Computed values

Mo$_2$BC [Cmcm] was studied in r2SCANh, where its K$_0$ equals 347 GPa.

LiSrP [P$\bar{6}$m2] (+2.4% isotropic strain within the (11$\bar{2}$0) plane) was studied in DFT (PBEsol) (remark: without LO-TO splitting), where its top zone-centre optical mode equals 427 cm^-1.

Within hybrid DFT (HSE06), the (1 1 0) facet of CdZn$_3$Se$_4$ [P$\bar{4}$3m] (top layer CdZnSe$_2$, then Se, from the bulk band edges) is found to have a surface ionization potential of 6.23 eV.

Within BSE on r2SCAN, Ga$_3$OCl$_4$ [P$\bar{1}$] (element: O) is found to have a BSE core-exciton binding energy of the first O K-edge peak of 0.9 eV and a X-ray linear dichroism (XLD) at the oxygen K edge of 5.34 Mb.

Cs$_3$HSe$_2$O$_8$ [C2/c] was studied in DFT (r2SCAN), where its hole effective mass m$_h$* at 16° to the [10$\bar{1}$] axis equals 20 m0, its hole effective mass m$_h$* at 6° to the [101] axis equals 34 m0 and its hole mass along the b-axis equals 34 m0.

Within r2SCAN with HSE06's shift, melt-quenched amorphous Se$_{34}$Te$_{29}$Ge$_{27}$Sb$_{10}$ (remark: a learned potential made the glass; this method failed a lab check: Tauc gap, between like materials) is found to have a theoretical optical gap E$_{opt}$ from Tauc extrapolation of 0.897 eV.

Within hybrid DFT (HSE06), Ag$_2$CdZn$_3$Ga$_2$S$_8$ [P1] (uniaxial strain ∥ [010]: +3%, transverse dimensions constant) is found to have a theoretical band gap E$_g$ of 2.59 eV.

Mg3Ru2 [P4132] was studied in DFT (r2SCAN), where its real part of the relative permittivity at 633 nm equals 5.9 and its absorptive part ε$_2$ of the complex permittivity for 633 nm light equals 28.

Ca$_2$Mn$_2$N$_3$ [C2/m] was studied in DFT (r2SCAN), where its imaginary part of the interband dielectric function at 0.5 eV equals 0.01, its imaginary part of the interband dielectric function at 0.75 eV equals 8.2, its imaginary part of the interband dielectric function at 1 eV equals 17, its imaginary part of the interband dielectric function at 1.25 eV equals 3.9, its imaginary part of the interband dielectric function at 1.5 eV equals 5.0 and its imaginary part of the interband dielectric function at 2 eV equals 13.

Electron transport in CsPdCl$_3$ [Ibam] was studied in HSE06+SOC, where its Seebeck coefficient at 600 K and a carrier concentration of 1e+18 cm⁻³ equals -737 uV/K, its Seebeck coefficient at 600 K and a carrier concentration of 1e+19 cm⁻³ equals -539 uV/K, its Seebeck coefficient at 600 K and a carrier concentration of 1e+20 cm⁻³ equals -341 uV/K and its Seebeck coefficient at 600 K and a carrier concentration of 1e+21 cm⁻³ equals -143 uV/K.

Within hybrid DFT (HSE06), K$_2$ZrH$_6$ [Ama2] is found to have a theoretical band gap E$_g$ of 4.26 eV.

C$_{12}$H$_{11}$IN$_2$S [Cc] was studied in hybrid DFT (HSE06), where its theoretical band gap E$_g$ equals 3.88 eV.